As6S5 (#1) by r²SCAN+rVV10 => total spin moment 0.00 μB/formula unit